| crystal | space group | case | functional | remark | result |
|---|---|---|---|---|---|
| Sc2Y3 | #166 | - | r²SCAN+SOC | - | DOS within ~0.4 eV of EF 1.618 states/eV per atom |
| W4Si3Ge5 | Imm2 | at 5 GPa | BEEF-vdW | - | DOS within ~0.4 eV of EF 0.218 states/eV per atom |
| Mo2Ta2Se5Te3 | #156 | - | r²SCAN+rVV10 | - | DOS within ~0.4 eV of EF 0.284 states/eV per atom; spin polarization P close to the Fermi level -2.38 %; highest spin moment of any atom 0.419 Bohr magnetons |
| NbHf4S10 | #12 | Cl-on-S substitution (site 3 of 5), 1/30 substitution | r²SCAN+D3(BJ)-ATM | doubtful: the average over energy may be far from the value at the Fermi level itself, and can even change the other way | DOS within ~0.4 eV of EF 0.205 states/eV per atom |
| Co8Pt3Fe | #10 | - | r2SCAN | - | DOS within ~0.4 eV of EF 0.794 states/eV per atom; spin polarization P close to the Fermi level -67.37 %; highest spin moment of any atom 3.070 Bohr magnetons |
| ordered Si0.5Sn0.5 | #69 | neutral Sn on the Si site, simulation box of 48 atoms | PBEsol | - | DOS within ~0.4 eV of EF 0.156 states/eV per atom |
| Co3Fe3Mn | #42 | - | PBEsol | - | DOS within ~0.4 eV of EF 1.185 states/eV per atom; spin polarization P close to the Fermi level -20.36 %; highest spin moment of any atom 2.560 Bohr magnetons |
| L10 PtZn | - | - | BLYP | - | DOS within ~0.4 eV of EF 0.210 states/eV per atom |
| Ti2PbBaS6 | #123 | 1/1 superlattice | r2SCAN | - | DOS within ~0.4 eV of EF 0.233 states/eV per atom |
| Al2Cu2Pd2TiZr | #115 | neutral Cu on the Pd site, simulation box of 32 atoms | HSE03 | - | DOS within ~0.4 eV of EF 0.321 states/eV per atom |
| hP12-tungsten diboride | #194 | - | HSE06 | - | DOS within ~0.4 eV of EF 0.226 states/eV per atom |
| La3GeSe2 | #12 | Si-on-Ge substitution, 1/5 substitution | AM05 | - | DOS within ~0.4 eV of EF 0.379 states/eV per atom |
| arsenic dioxide | #53 | P = 3 GPa | r²SCAN+D3(BJ) | - | DOS within ~0.4 eV of EF 0.019 states/eV per atom |
| B5AlAs2Sb4 | #156 | - | TASK | - | DOS within ~0.4 eV of EF 0.117 states/eV per atom |
| Ga2Cu4AgLiS8 | #38 | biaxially strained by -2% in the (010) plane | r2SCAN | - | DOS within ~0.4 eV of EF 0.623 states/eV per atom; E(ε) − E(0) 4.764 meV per atom; average in-plane normal stress (+ tensile, − compressive) -2.064 GPa |
| Cu4MgCaSr2Sb4 | #12 | biaxially strained by -1% in the (001) plane | HSE06 | - | DOS within ~0.4 eV of EF 0.054 states/eV per atom |